Within DFT-PBE, Co2C (space group P42/mnm) is found to have a unit-cell volume (6 atoms) of 55.80 Å³ and a volume per atom of 9.300 Å³.
Within DFT-r2SCAN, Li3CeBi2S6 (space group C2/m) is found to have a unit-cell volume of 527.3 Å³ and a number of formula units Z of 2.
Within DFT-r2SCAN, Th2RhAu (space group P21/m) is found to have a unit-cell volume of 199.5 Å³ and a number of formula units Z of 2.
CdPbAs2 (space group I-42d) was studied in DFT-r2SCAN, where its unit-cell volume equals 480.1 Å³ and its number of atoms in the cell equals 16.
Within DFT-r2SCAN, Lu$_4$CS$_3$ (space group Cmmm) is found to have a unit-cell volume of 296.3 Å³, a number of atoms in the cell of 16 and a volume per atom of 18.52 Å³.
TiO (space group P-62m) was studied in PET-MAD-S 1.6 (machine-learned potential), where its unit-cell volume equals 61.63 Å³ and its number of atoms in the cell equals 6.
Ni$_7$Co (space group R$\bar{3}$m) was studied in DFT-HSE06, where its unit-cell volume (hexagonal axes, Z = 3) equals 270.7 Å³ and its volume per atom equals 11.28 Å³.
Sc$_2$Te$_2$ICl (space group P2$_1$/m) was studied in r2SCAN+D4, where its unit-cell volume equals 385.4 Å³ and its number of formula units Z equals 2.
Within WC, Li$_2$InYSe$_4$ (space group P2/m) is found to have a unit-cell volume (Z = 1) of 174.1 Å³.
Within Tersoff (force field), 2H-SiGe is found to have a unit-cell volume of 85.09 Å³, a number of formula units Z of 2 and a volume per atom of 21.27 Å³.
Rb2PtSe2 (space group Immm) was studied in r2SCAN+rVV10, where its unit-cell volume (Z = 2) equals 287.1 Å³.
Na$_3$FeO$_3$ (space group P2$_1$/c) was studied in DFT-r2SCAN, where its unit-cell volume equals 375.2 Å³ and its number of formula units Z equals 4.
RbScGeBr$_3$Cl$_3$ (space group P1) was studied in DFT (LDA) (remark: doubtful: it relaxed to a cell whose proportions differ from the given one's by over 8%), where its unit-cell volume equals 262.9 Å³ and its number of atoms in the cell equals 9.
Within DFT-PBEsol, InAlB2N4 (space group I-42m) is found to have a unit-cell volume of 143.5 Å³ and a number of formula units Z of 2.
Within DFT-PBEsol, SnSiC2 (space group P-4m2) is found to have a unit-cell volume (4 atoms) of 51.53 Å³.
ScAlF$_6$ (space group Fm$\bar{3}$m) was studied in DFT-HSE06, where its unit-cell volume (32 atoms) equals 445.1 Å³ and its volume per atom equals 13.91 Å³.